Formula & Space group & Method & Result \\
\hline
MgNi5Ga4 & P4/mmm & r²SCAN & ε″ (interband, 0.5 eV) 49; ε″ (interband, 0.75 eV) 18; ε″ (interband, 1 eV) 8.5; ε″ (interband, 1.25 eV) 7.5; ε″ (interband, 1.5 eV) 7.6; ε″ (interband, 2 eV) 9.1 \\
Y-Co-Ni-Al compound Y2CoNiAl4 & Amm2 & r²SCAN & ε″ (interband, 3 eV) 11; ε″ (interband, 5 eV) 8.3 \\
Sr-Pd-Au compound SrPd5Au7 & Imm2 & r²SCAN & ε″ (interband, 0.5 eV) 103; ε″ (interband, 0.75 eV) 49; ε″ (interband, 1 eV) 27; ε″ (interband, 1.25 eV) 21; ε″ (interband, 1.5 eV) 18; ε″ (interband, 2 eV) 14 \\
Mg-Hf-Ir compound Mg3HfIr4 & P4/mmm & r²SCAN & ε″ (interband, 3 eV) 11; ε″ (interband, 5 eV) 10 \\